crystal; symmetry; system; method; remark; result
NbNi2; P6/mmm, hexagonal; on the lattice of MoNi2; BEEF-vdW; doubtful; lowest optical phonon at the zone centre (negative if imaginary) -40.51 cm⁻¹
FGaO; P4_12_12, tetragonal; p-type carriers; HSE06+SOC; -; "Seebeck coefficient at 300 K (doping 1e+18 per cm³) 666 μV/K; Seebeck coefficient at 300 K (doping 1e+19 per cm³) 468 μV/K; Seebeck coefficient at 300 K (doping 1e+20 per cm³) 275 μV/K; Seebeck coefficient at 300 K (doping 1e+21 per cm³) 109 μV/K"
ClFIn2; P2_1/m, monoclinic; -; r²SCAN+rVV10; -; "electron mass (along b) 0.20 m_e; electron mass (along [10−1]) 0.39 m_e; electron mass (at 9° from [101]) 0.70 m_e"
AlGa8Zn5; I-4, tetragonal; -; r2SCAN meta-GGA; -; "interband ε2 (3 eV) 13; interband ε2 (5 eV) 2.4"
RbI(100) (Fm-3m)/PbZrO3(001) (Pbam) interface; -; -; r²SCAN+rVV10; -; "work of separation 0.41 J/m²; shortest distance across 2.82 Å; interface dipole 0.00 eV"
Sn2P2Se6; P21/c; holes; r²SCAN+SOC; The undoped crystal's own electrons and holes change the coefficient by 10 μV/K or more up to 10¹⁸ per cm³ at 900 K, and the second set's often at heavier doping and lower temperature too. Those values hang on the gap, and on giving electrons and holes the same relaxation time. r2SCAN usually makes a gap too narrow. HSE06 gives these bands a gap of 1.67 eV; "highest power factor over relaxation time (300 K) 11 ×10¹⁰ W/(m K² s); highest power factor over relaxation time (600 K) 22 ×10¹⁰ W/(m K² s); highest power factor over relaxation time (900 K) 25 ×10¹⁰ W/(m K² s)"
MgTi2V2N5; C2/m; u: 6.3, j: 0.7, double counting: fixed, bands: r2scan, kelvin: 600; r²SCAN+DMFT at 600 K with U = 6.3 eV, J = 0.7 eV and a fixed double counting; -; magnetic ions' share of the states at the poorer edge of the gap by DMFT, taken as 0 if there is no gap or a wide band sets it 0.00 %
Cu3GeTe4; Pmn2_1, orthorhombic; -; r²SCAN+rVV10; -; resistivity times mean free path along worst axis 41.7 ×10⁻¹⁶ Ω m²
CaPtZn2Si; Imm2; -; r2SCAN meta-GGA; -; "elastic constant (C44) 40.8 GPa; elastic constant (C55) 37.0 GPa; elastic constant (C66) 27.2 GPa"
monazite-type CrLaO4; -; neutral lanthanum vacancy defect, La-rich; r²SCAN+U; -; change of net moment -3 μB
B2NdRh3; P6/mmm, hexagonal; -; r2SCAN meta-GGA; -; bulk modulus 216 GPa
F6HfPd(10-11) slab; R-3, rhombohedral; outermost layer half a layer of Pd, subsurface F; r2SCAN meta-GGA; -; computed gap at face 1.98 eV
LaO6PbSb; P312, trigonal; at 10 GPa; G0W0+BSE; -; refractive index at 589 nm with excitons 1.981
Rb2S4SrTh; P2/m, monoclinic; yttrium on the thorium site, in the growth that favours it most; r²SCAN+rVV10 with HSE06 band edges; -; formation energy with Fermi level in mid gap 0.15 eV
KGaZrBr6; P-31c; -; HSE06 hybrid DFT; -; "computed least direct gap 2.91 eV; computed band gap with spin-orbit coupling 2.87 eV"
Pu2OBr8; Immm; -; r²SCAN+rVV10; -; "mean Bader basin volume (Pu) 17.8 Å³; mean Bader basin volume (O) 15.4 Å³; mean Bader basin volume (Br) 38.4 Å³"
Hf2Zn6Zr; P6/mmm, hexagonal; -; r2SCAN meta-GGA; -; "states at the Fermi level per eV per atom of its element (Hf 5d) 1.35; states at the Fermi level per eV per atom of its element (Zr 4d) 1.52; states at the Fermi level per eV per atom of its element (Zn 3d) 0.023"
BeCd3SeTe3; R3m, rhombohedral; -; DFT (PBEsol); -; volume 29.3 Å³ per atom
Cu2FeNi5; I4/mmm, tetragonal; -; r2SCAN meta-GGA; -; computed band gap 0.00 eV
Mo3VW; Cmcm, orthorhombic; -; r2SCAN meta-GGA; -; "interband ε2 (0.5 eV) 70; interband ε2 (0.75 eV) 30; interband ε2 (1 eV) 33; interband ε2 (1.25 eV) 36; interband ε2 (1.5 eV) 35; interband ε2 (2 eV) 27"
Ag(001) on top of ScN(001); -; -; r²SCAN+rVV10; this method failed its lab check; "work of separation 1.12 J/m²; work of adhesion (at most twice the metal's surface energy) 1.12 J/m²; contact angle 98 degrees"
ordered W0.5Mo0.5Cr; Fm-3m, cubic; -; r2SCAN meta-GGA; -; "electrons per atom (filled shells, W 5d) 4.8; band centre from the Fermi level (filled shells, W 5d) -3.03 eV; electrons per atom (filled shells, Mo 4d) 5.2; band centre from the Fermi level (filled shells, Mo 4d) -3.06 eV; electrons per atom (filled shells, Cr 3d) 5.2; band centre from the Fermi level (filled shells, Cr 3d) -2.31 eV"
Ga4Ir3RuY2; P-4m2, tetragonal; -; r2SCAN meta-GGA; -; "width of hyperbolic range 0.00 eV; mean interband ε2 from 800 to 2500 nm 38"
AgBi2ClSe3; P2_1/m, monoclinic; silver antisite on the bismuth site, site 2e at 0.19 0.25 0.93, in the growth that favours it most; r²SCAN+rVV10 with HSE06 band edges; further charges may be stable; "formation energy with Fermi level at valence band top (charge 0) 1.70 eV; formation energy with Fermi level at valence band top (charge -1) 1.70 eV; formation energy with Fermi level at valence band top (charge -2) 1.71 eV"